MACE-MPA-0+D3(BJ) (machine-learned potential) run on MgSe2Zn (P3m1) finished: cell volume V = 98.04 Å³, number of formula units Z = 1, volume per atom = 24.51 Å³
r2SCAN meta-GGA run on NaHg (Pm-3m) finished: cell volume V = 49.31 Å³, number of formula units Z = 1, volume per atom = 24.65 Å³
DFT (PBE) run on ZnBeS2 (I-42d) finished: cell volume V = 273.4 Å³, number of atoms in the cell = 16
PET-OMat-S (machine-learned potential) run on HgY (Pm-3m) finished: cell volume V = 51.70 Å³, number of atoms in the cell = 2
r²SCAN+rVV10 run on N2SrZn2 (P-3m1) finished: cell volume V = 66.35 Å³, number of atoms in the cell = 5, volume per atom = 13.27 Å³
PET-MAD-S 1.6 (machine-learned potential) run on Ag3Bi8CuPt4 (P-3m1) finished: cell volume V (Z = 1) = 384.5 Å³, volume per atom = 24.03 Å³
HISS+SOC run on WRuN2 (P3m1) (remark: doubtful: it relaxed to a cell whose proportions differ from the given one's by over 8%) finished: cell volume V (Z = 1) = 46.02 Å³
PET-OMat-S (machine-learned potential) run on CN5Nb5Ru (P3m1) finished: cell volume V = 134.0 Å³, number of formula units Z = 1, volume per atom = 11.17 Å³